V₂CoAl in #139 was studied in r²SCAN, where its imaginary part of the interband dielectric function at 3 eV equals 22 and its imaginary part of the interband dielectric function at 5 eV equals 8.9.

Within r2SCAN with HSE06 band edges, strontium incorporated on the silver sublattice (SrAg) in AgCu₂SbS₄ in #121 is found to have a (+1/0) charge transition level above the VBM of 0.70 eV and a (+1/0) charge transition level below the CBM of 0.01 eV.

Ta3MoZn2C2 in P3m1 was studied in r²SCAN, where its basal-plane resistivity due to electron-phonon scattering at 300 K equals 37.27 μΩ·cm, its c-axis electron-phonon resistivity at 300 K equals 64.75 μΩ·cm, its electron-phonon coupling constant λ equals 0.307 and its electron MFP at 300 K equals 6.732 nm.

Within r2SCAN + spin-orbit coupling, electron carriers in Li₃VO₄·8H₂O in #1 (remark: The electrons are so heavy that they may hop rather than move in bands, which the calculation assumes) is found to have a thermoelectric power at 300 K and a carrier density of 1e+18 cm⁻³ of -809 μV/K, a thermoelectric power at 300 K and a carrier density of 1e+19 cm⁻³ of -610 μV/K, a thermoelectric power at 300 K and a carrier density of 1e+20 cm⁻³ of -412 μV/K and a thermoelectric power at 300 K and a carrier density of 1e+21 cm⁻³ of -210 μV/K.

Within r²SCAN, ScMg₃ in #221 is found to have a heat of formation of 0.0 eV atom⁻¹.

Within r²SCAN, Mg₆OsTe₃₅O₇₈ in #1 (remark: the magnetic order is undecided) is found to have a net spin moment of 0.0 μB/atom.

Within r2SCAN+rVV10, Rb₆ZnS₄ in #186 is found to have a conduction-band effective mass of 0.43 mₑ.

Within r²SCAN, ScTi₂B₆ in #191 is found to have a shear modulus μ of 252 GPa and a Young's modulus E of 558 GPa.